First-principles data

We ran LAK on Sr4N2HBr in R-3m, #166 (remark: doubtful: it includes the strain energy of another functional's geometry) and found that its E_f is -1.14 eV per atom. When Li2MgHg4Cd in R-3m is calculated with r2SCAN, the E_f is -0.26 eV per atom. We ran PET-OMat-S (machine-learned potential) on LaCoNi in Imma, #74 and found that its E_f is -0.20 eV per atom. When Y3Mg3Au2Al in P-62m, #189 is calculated with r2SCAN, the E_f is -0.58 eV per atom. We ran r2SCAN on LaFe2SiP in I4mm, #107 and found that its E_f is -0.66 eV per atom. We ran HSE06 on Hf2WSi2 in P4/mbm (remark: doubtful: it includes the strain energy of another functional's geometry) and found that its E_f is -0.77 eV per atom. We ran LDA on MnCu2Ge in Cmcm (remark: doubtful: it includes the strain energy of another functional's geometry) and found that its E_f is 0.12 eV per atom. We ran r2SCAN on Sc5IrAu2 in Pbam, #55 and found that its E_f is -0.80 eV per atom.